First-principles data

According to DFT-PBEsol, Bi$_4$Ga$_4$CdO (R3m) has a unit-cell volume (hexagonal axes, Z = 3) of 855.1 Å³.
According to r2SCAN+SOC, HfSb (P2$_1$3) has a unit-cell volume of 176.3 Å³ and a number of formula units Z of 4.
According to hybrid DFT (HSE06), TiSc$_2$N (Immm) has a unit-cell volume (Z = 2) of 134.7 Å³.
According to HSEsol, InKO$_2$ (R3m) has a unit-cell volume (hexagonal axes) of 170.4 Å³ and a number of atoms in the cell of 12.
At the DFT-PBEsol level, Re3Pd5 (Cmmm) shows a unit-cell volume (16 atoms) of 230.8 Å³.
At the CHGNet 0.3.0 (machine-learned potential) level, Si$_5$C$_3$Ge$_2$ (R3m) (remark: doubtful: it relaxed to a cell whose proportions differ from the given one's by over 8%) shows a unit-cell volume (hexagonal axes, Z = 3) of 408.1 Å³.
At the r2SCAN+rVV10 level, Rh$_2$La$_2$Br (P6$_3$/mmc) shows a unit-cell volume of 265.5 Å³ and a number of atoms in the cell of 10.
At the DFT-PBEsol level, In3GaGe4O14 (R-3m) shows a unit-cell volume (hexagonal axes, 66 atoms) of 683.0 Å³.
At the DFT (r2SCAN) level, copper indium telluride (Cm) shows a unit-cell volume of 242.3 Å³ and a number of atoms in the cell of 8.
According to DFT (LDA), Hf2ZrCu (P4/mmm) has a unit-cell volume of 73.77 Å³ and a number of atoms in the cell of 4.
At the DFT (r2SCAN) level, MnCrCaP$_2$ (I$\bar{4}$m2) (remark: doubtful: it relaxed to a cell whose proportions differ from the given one's by over 8%) shows a unit-cell volume (10 atoms) of 165.7 Å³ and a volume per atom of 16.57 Å³.
According to DFT-PBE, TaMoN$_2$ (P$\bar{6}$m2) has a unit-cell volume (4 atoms) of 41.93 Å³.
According to MACE-MPA-0 (machine-learned potential), Cu$_2$ScLuO$_2$Se$_2$ (P4mm) has a unit-cell volume (8 atoms) of 125.3 Å³.
At the DFT (r2SCAN) level, PbGe$_2$SeTe$_2$ (Cm) shows a unit-cell volume of 349.5 Å³ and a number of formula units Z of 2.
At the EAM (force field) level, AlAg$_2$ (I4/mmm) (remark: doubtful: it relaxed to a cell whose proportions differ from the given one's by over 8%) shows a unit-cell volume of 105.0 Å³, a number of atoms in the cell of 6 and a volume per atom of 17.50 Å³.
According to hybrid DFT (HSE06), Zn$_4$Ag$_4$ScYSr$_2$ (C2/m) has a unit-cell volume (24 atoms) of 565.1 Å³.
According to DFT (r2SCAN), La3Mg2Pd4 (C2/m) has a unit-cell volume of 425.0 Å³ and a number of formula units Z of 2.
At the DFT (r2SCAN) level, PtFe$_4$ (I4/mmm) shows a unit-cell volume of 126.8 Å³, a number of atoms in the cell of 10 and a volume per atom of 12.68 Å³.
At the SevenNet-l3i5 (machine-learned potential) level, MgSr (Pm$\bar{3}$m) shows a unit-cell volume (Z = 1) of 73.59 Å³ and a volume per atom of 36.79 Å³.
At the DFT (r2SCAN) level, Zn$_4$MgSe$_3$Te$_2$ (R3m) shows a unit-cell volume (hexagonal axes) of 774.6 Å³ and a number of formula units Z of 3.
At the EAM (force field) level, Fe4Pd4Co5 (I4/m) shows a unit-cell volume (Z = 2) of 326.6 Å³.
According to PET-OMat-S (machine-learned potential), NiCoGeSi (Pmm2) (remark: doubtful: it relaxed to a cell whose proportions differ from the given one's by over 8%) has a unit-cell volume (Z = 1) of 49.12 Å³.
According to BEEF-vdW, Ti2SiAsTe2 (P-4m2) has a unit-cell volume (Z = 1) of 131.0 Å³.
At the rev-vdW-DF2 level, rock-salt TaC (Fm-3m) shows a unit-cell volume (Z = 4) of 88.01 Å³ and a volume per atom of 11.00 Å³.
According to hybrid DFT (HSE06), MoLuN$_3$ (R3c) has a unit-cell volume (hexagonal axes) of 366.3 Å³ and a number of formula units Z of 6.
At the DFT-PBEsol level, scandium monosilicide (Pnma) shows a unit-cell volume (8 atoms) of 141.1 Å³.
According to DFT (r2SCAN), NbSrKO$_4$ (P4/nmm) has a unit-cell volume (14 atoms) of 209.3 Å³.
According to vdW-DF3-opt2, TaScS$_4$ (P2/m) has a unit-cell volume of 123.4 Å³, a number of formula units Z of 1 and a volume per atom of 20.57 Å³.
At the hybrid DFT (HSE06) level, GaScAl2N4 (I-4m2) shows a unit-cell volume of 150.3 Å³, a number of formula units Z of 2 and a volume per atom of 9.393 Å³.
At the PET-OMAD-S (machine-learned potential) level, Al$_3$GaAs$_2$Sb$_2$ (P3m1) shows a unit-cell volume of 207.2 Å³ and a number of formula units Z of 1.
At the r2SCAN+rVV10 level, CaAg2Ge2 (Fmmm) shows a unit-cell volume of 401.0 Å³ and a number of formula units Z of 4.
At the rev-vdW-DF2 level, Sc$_2$Ge$_2$Te$_5$ (P$\bar{3}$m1) shows a unit-cell volume (9 atoms) of 256.7 Å³.